{"formula": "monoclinic Rb3LaBi2S6", "sg": "C2/m, monoclinic", "xc": "r²SCAN+rVV10", "volume of the unit cell (Z = 2) [Å³]": 696.0}
{"formula": "cubic Be4IrTl", "sg": "F-43m, cubic", "xc": "LDA", "volume of the unit cell [Å³]": 256.5, "number of atoms in the cell": 24}
{"formula": "triclinic MnSnF4", "sg": "P-1, triclinic", "xc": "r²SCAN+U", "cell volume V (Z = 2) [Å³]": 175.1}
{"formula": "tetragonal In4GaSbAs4", "sg": "I4mm, tetragonal", "xc": "LDA", "remark": "doubtful: it relaxed to a cell whose proportions differ from the given one's by over 8%", "unit cell volume (20 atoms) [Å³]": 449.8}
{"formula": "orthorhombic YPdGa", "sg": "Pnma, orthorhombic", "xc": "LDA", "unit cell volume [Å³]": 221.6, "number of atoms in the cell": 12, "volume per atom [Å³]": 18.47}
{"formula": "orthorhombic Ba4Se2STe", "sg": "Pmmm, orthorhombic", "xc": "MACE-MPA-0 (machine-learned potential)", "conventional cell volume [Å³]": 303.9, "number of formula units Z": 1, "volume per atom [Å³]": 37.99}
{"formula": "rhombohedral Cd3ZnSe2Te2", "sg": "R3m, rhombohedral", "xc": "Stillinger-Weber (force field)", "unit-cell volume (hexagonal axes) [Å³]": 704.3, "number of atoms in the cell": 24}
{"formula": "monoclinic Sc4InB2N7", "sg": "Cm, monoclinic", "xc": "PBE", "cell volume (28 atoms) [Å³]": 331.5}
{"formula": "tetragonal RhCu2", "sg": "I4/mmm, tetragonal", "xc": "HSEsol", "unit cell volume (6 atoms) [Å³]": 72.74}
{"formula": "Ba3Pb2PaO9", "sg": "P-3m1", "xc": "r²SCAN", "cell volume (Z = 1) [Å³]": 253.5, "volume per atom [Å³]": 16.90}
{"formula": "triclinic C14H16AlNS2", "sg": "P-1, triclinic", "xc": "r²SCAN+rVV10", "unit cell volume (Z = 2) [Å³]": 699.7}
{"formula": "monoclinic Rb4In2O3", "sg": "C2/m, monoclinic", "xc": "optB86b-vdW", "unit cell volume (Z = 2) [Å³]": 461.7}
{"formula": "orthorhombic Ti2WCo", "sg": "Cmmm, orthorhombic", "xc": "r²SCAN", "cell volume V [Å³]": 117.1, "number of atoms in the cell": 8}
{"formula": "tetragonal PbSnO2", "sg": "I-4m2, tetragonal", "xc": "r²SCAN+rVV10", "unit-cell volume (Z = 8) [Å³]": 592.3}
{"formula": "FeCu2PdN", "sg": "P4/mmm", "xc": "PBE", "unit cell volume [Å³]": 58.72, "number of atoms in the cell": 5}
{"formula": "hexagonal Cs2Zn3N2S", "sg": "P6/mmm, hexagonal", "xc": "AM05", "cell volume [Å³]": 230.4, "number of atoms in the cell": 8, "volume per atom [Å³]": 28.79}
{"formula": "Hf2Zr2Ir2CoNi", "sg": "P-4m2", "xc": "r²SCAN", "cell volume (8 atoms) [Å³]": 136.2, "volume per atom [Å³]": 17.03}
{"formula": "W5B21", "sg": "P63/m", "xc": "r²SCAN", "unit cell volume (52 atoms) [Å³]": 442.0}
{"formula": "monoclinic Al7P2Bi3Sb2", "sg": "Cm, monoclinic", "xc": "r²SCAN", "conventional cell volume [Å³]": 770.8, "number of atoms in the cell": 28}
{"formula": "rhombohedral MoGaO2", "sg": "R-3m, rhombohedral", "xc": "PET-MAD-S 1.6 (machine-learned potential)", "conventional cell volume (hexagonal axes, Z = 3) [Å³]": 134.3, "volume per atom [Å³]": 11.19}
{"formula": "K2PrSbS4", "sg": "Cm", "xc": "r²SCAN+rVV10", "unit cell volume (Z = 2) [Å³]": 433.3}
{"formula": "triclinic Ba4Si3GeO12", "sg": "P1, triclinic", "xc": "MACE-MPA-0 (machine-learned potential)", "unit cell volume [Å³]": 341.3, "number of formula units Z": 1, "volume per atom [Å³]": 17.06}
{"formula": "trigonal CdCu3S4", "sg": "P3m1, trigonal", "xc": "PBEsol", "unit cell volume (Z = 2) [Å³]": 298.4, "volume per atom [Å³]": 18.65}
{"formula": "monoclinic ZnNi4O5", "sg": "C2/m, monoclinic", "xc": "r²SCAN+U", "unit cell volume [Å³]": 185.2, "number of atoms in the cell": 20}